Computed values

formula; symmetry; case; functional; remark; result
Ba3Si2B6O16; P-1, No. 2; holes; r²SCAN+SOC; The holes are so heavy that they may hop rather than move in bands, which the calculation assumes; "(PF/τ)_max (300 K) 6.3 ×10¹⁰ W/(m K² s); (PF/τ)_max (600 K) 7.0 ×10¹⁰ W/(m K² s); (PF/τ)_max (900 K) 6.2 ×10¹⁰ W/(m K² s)"
chalcopyrite LiInSe2; I-42d; -; r²SCAN+rVV10; -; mean atomic volume 25.8 A^3/atom
2H-SnS2; P-3m1; interstitial S; r²SCAN+rVV10 with HSE06 band edges; further charges may be stable; "(2+/4+) transition level above the valence band 0.82 eV; (2+/4+) transition level below the conduction band 1.50 eV; (0/2+) transition level above the valence band 1.12 eV; (0/2+) transition level below the conduction band 1.20 eV"
CuMgInF6; P4_2nm, No. 102; -; r2SCAN; -; "Pugh's ratio B/G 3.68; speed of sound (longitudinal) 4.99 km s⁻¹; vt 2.23 km s⁻¹; mean sound velocity vm 2.51 km s⁻¹; Debye temperature TD 321 K; minimum lattice thermal conductivity κ_min 0.97 W/(m K)"
K2BiInO4; P2/m, No. 10; -; r²SCAN shifted to the HSE06 gap+SOC; -; "n∞ 2.12; electronic contribution to the dielectric constant 4.50; refractive index at a wavelength of 589 nm 2.23; static electronic birefringence 0.180; optical anisotropy Δn (589 nm) 0.203; photon energy at which the direct absorption coefficient reaches 1 μm⁻¹ 3.12 eV"
ScIr2Ga; Fm-3m, No. 225; -; r2SCAN; -; "reflectance (λ = 450 nm) 37 %; reflectance (λ = 550 nm) 59 %; reflectance (λ = 633 nm) 57 %; reflectance (λ = 650 nm) 57 %"
Ba2ThPuO6; C2/m, No. 12; -; r²SCAN+U; -; "EFG tensor eigenvalue Vzz for Ba -8.75 ×10²¹ V/m²; Ba quadrupolar asymmetry parameter ηQ 0.71; magnitude of e²qQ/h at the Ba site 49.9 MHz; highest nuclear quadrupole resonance frequency of barium 27.0 MHz; EFG tensor eigenvalue Vzz for Th -13.2 ×10²¹ V/m²; Th quadrupolar asymmetry parameter ηQ 0.26"
ScBiS; P4/nmm; -; vdW-DF3-opt2; -; mean atomic volume 23.4 A^3/atom
Tl6Cd2Br3Cl7; Cm; -; r²SCAN+rVV10; -; "elastic shear modulus 8 GPa; Young's modulus E 22 GPa"
TiAgAl2; P4mm; (110) surface, 4.2 Å film; PBEsol; -; surface energy per unit area 1.40 J/m2
CoPt2; I4/mmm; -; LDA+SOC; -; "density of states within about 0.2 eV of the Fermi energy 1.081 states/eV per atom; largest single-site spin moment (m_max) 1.838 μB; magnitude of the largest atomic orbital magnetic moment 0.060 μB"
NaPbMnCl6; C2, No. 5; -; r²SCAN+SOC; -; "magnetocrystalline anisotropy energy per unit volume 0.26 MJ/m³; MCA energy 0.38 meV per magnetic atom; μ₀H_a 3.2 T; magnetic hardness parameter κ 2.85; theoretical limit of the magnetic energy product (BH)_max 8 kJ/m³; total spin magnetisation (μ₀M_spin) 0.20 T"
Zr3Cu2Zn4; Cccm, No. 66; -; r2SCAN; -; "PDOS(EF) of zirconium 4d orbitals per eV per atom of Zr 1.34; PDOS(EF) of copper 3d orbitals per eV per atom of Cu 0.16; PDOS(EF) of zinc 3d orbitals per eV per atom of Zn 0.020"
NbW3(PO4)6; P1, No. 1; -; r²SCAN+U; -; "energy above the convex hull 15 meV atom⁻¹; mass density 4.20 g/cm3"
Ti5GaSb3; P6_3/mcm, No. 193; temperature: 300; r2SCAN; "without scattering by electrons; metallic, and in good metals electrons carry most of the heat; the lattice part leaves out scattering by electrons, so may be too high"; "lattice thermal conductivity along the most conductive direction at 300 K (BTE, r2SCAN) 9.17 W/(m K); lattice contribution to the thermal conductivity at 300 K (directional average, single isotope per element, r2SCAN + BTE) 7.09 W/(m K); lattice thermal conductivity κa at 300 K from r2SCAN BTE calculations 5.68 W/(m K); component of the lattice thermal conductivity tensor along b at 300 K (DFT-r2SCAN, BTE) 5.68 W/(m K); κL along c at 300 K (r2SCAN-BTE) 9.17 W/(m K)"
Mg14NiSn; Amm2, No. 38; -; r2SCAN; -; mean atomic volume 21.3 A^3/atom